1. Zr-Ta-Al compound ZrTa2Al4 [I4/mmm, #139]: r2SCAN states at Fermi level with spin-orbit coupling 0.21 per eV per atom, cohesive energy with spin-orbit coupling 5.42 eV/atom
2. Mo-Ni-Pt compound MoNiPt [Imm2, #44]: r2SCAN states at Fermi level with spin-orbit coupling 0.64 per eV per atom
3. La4GeSb2Se [P2/m]: r2SCAN+rVV10 states at Fermi level with spin-orbit coupling 0.13 per eV per atom
4. La-Au-Al compound La2AuAl3 [P6_3/mmc, #194]: r2SCAN states at Fermi level with spin-orbit coupling 0.42 per eV per atom
5. Ca-Pt-Sn compound CaPtSn [P-62m, #189]: r2SCAN states at Fermi level with spin-orbit coupling 0.38 per eV per atom
6. Ta-Cr-Al compound TaCr4Al [F-43m, #216]: r2SCAN states at Fermi level with spin-orbit coupling 0.42 per eV per atom, cohesive energy with spin-orbit coupling 4.11 eV/atom
7. ThAl2 [Fd-3m]: r2SCAN states at Fermi level with spin-orbit coupling 0.81 per eV per atom
8. Mg-Au-In compound Mg4Au2In [R-3m, #166]: r2SCAN states at Fermi level with spin-orbit coupling 0.33 per eV per atom
9. barium iron iridium oxide (Ba3FeIr2O9) [P6_3/mmc, #194]: r2SCAN states at Fermi level with spin-orbit coupling 0.31 per eV per atom
10. PuPd2GeSi [I4mm]: r2SCAN states at Fermi level with spin-orbit coupling 0.85 per eV per atom
11. barium palladium antimonide (BaPd3Sb2) [C2/m, #12]: r2SCAN states at Fermi level with spin-orbit coupling 0.45 per eV per atom
12. La-Au compound LaAu3 [P6_3/mmc, #194]: r2SCAN states at Fermi level with spin-orbit coupling 0.40 per eV per atom
13. Ta4AuC2As [P-6m2, #187]: r2SCAN states at Fermi level with spin-orbit coupling 0.28 per eV per atom
14. AuCu3-type PuPd3 [Pm-3m]: r2SCAN states at Fermi level with spin-orbit coupling 1.34 per eV per atom
15. scandium platinum phosphide (ScPtP) [P-6m2, #187]: r2SCAN states at Fermi level with spin-orbit coupling 0.37 per eV per atom, cohesive energy with spin-orbit coupling 5.51 eV/atom
16. cesium protactinium uranium selenide (Cs2PaUSe4) [P2/m, #10]: r2SCAN+rVV10 states at Fermi level with spin-orbit coupling 0.42 per eV per atom
17. scandium tin antimonide (Sc8SnSb5) [I-4, #82]: r2SCAN states at Fermi level with spin-orbit coupling 0.46 per eV per atom
18. Ba-Pt-Ag compound Ba6PtAg2 [P2_1/c, #14]: r2SCAN states at Fermi level with spin-orbit coupling 0.77 per eV per atom
19. CoNi5Ir6 [Immm]: r2SCAN states at Fermi level with spin-orbit coupling 0.88 per eV per atom, cohesive energy with spin-orbit coupling 5.44 eV/atom
20. silver magnesium platinum oxide (Ag3Mg2PtO6) [C2/m, #12]: r2SCAN states at Fermi level with spin-orbit coupling 0.54 per eV per atom
21. Y6Te3Se2S [C2/m, #12]: r2SCAN+rVV10 states at Fermi level with spin-orbit coupling 0.30 per eV per atom
22. Mg-Pt-Au compound MgPt2Au [P4/mmm, #123]: r2SCAN states at Fermi level with spin-orbit coupling 0.59 per eV per atom
23. Hf-Zr-Nb compound HfZr6Nb [Amm2, #38]: r2SCAN states at Fermi level with spin-orbit coupling 0.86 per eV per atom, cohesive energy with spin-orbit coupling 5.66 eV/atom
24. barium americium oxide (Ba4Am3O10) [I4/mmm, #139]: r2SCAN states at Fermi level with spin-orbit coupling 0.29 per eV per atom